First-principles data

BaCuPSe4 (I-4) was studied in GGA-PBEsol, where its volume of the unit cell (Z = 2) equals 403.7 Å³.
Sn3Te4 (C2/m) was studied in vdW-DF2 (remark: doubtful: it relaxed to a cell whose proportions differ from the given one's by over 8%), where its volume of the unit cell equals 535.0 Å³ and its number of formula units Z equals 2.
InZr₃C₂ (P6₃/mmc) was studied in r²SCAN, where its volume of the unit cell equals 199.8 Å³ and its number of formula units Z equals 2.
Within r²SCAN, MgAlBO₄ (Pnma) is found to have a volume of the unit cell of 241.4 Å³ and a number of formula units Z of 4.
Within vdW-DF-C09, RbTaCl₆ (C2/m) is found to have a volume of the unit cell of 436.3 Å³ and a number of atoms in the cell of 16.
Within GGA-PBEsol, RuPtNi₂Ge₂ (P4mm) is found to have a volume of the unit cell (Z = 1) of 78.52 Å³.
Within LDA, Pb3(PF6)F5 (P1) is found to have a volume of the unit cell of 201.9 Å³, a number of formula units Z of 1 and a volume per atom of 13.46 Å³.
Within SevenNet-0 (machine-learned potential), Sn₂SbTeSe₃ (C2) is found to have a volume of the unit cell (28 atoms) of 872.2 Å³.
Within rSCAN, CaCu5-type LaCo₅ is found to have a volume of the unit cell of 87.37 Å³ and a number of atoms in the cell of 6.
Within MACE-MPA-0+D3(BJ) (machine-learned potential), ordered Sr₀.₅Ca₀.₅TiO₃ (I4̄2m) is found to have a volume of the unit cell of 232.7 Å³, a number of atoms in the cell of 20 and a volume per atom of 11.64 Å³.
KLiZrS₃ (Cmcm) was studied in PET-OMAD-S+D3(BJ) (machine-learned potential), where its volume of the unit cell (24 atoms) equals 478.2 Å³.
CaLa₂Bi₂ (I4/mmm) was studied in r²SCAN, where its volume of the unit cell equals 704.0 Å³ and its number of formula units Z equals 4.
Hf5Al4 (P63/mcm) was studied in r²SCAN, where its volume of the unit cell (Z = 2) equals 344.0 Å³.
Within GGA-PBEsol, Ni₂PtAuBi₆ (Pm) is found to have a volume of the unit cell (10 atoms) of 233.7 Å³.
Cd6Zn (R-3) was studied in HSE12s, where its volume of the unit cell (hexagonal axes, 21 atoms) equals 456.2 Å³.
Sr3SSe2 (P-3m1) was studied in rSCAN, where its volume of the unit cell (6 atoms) equals 178.4 Å³.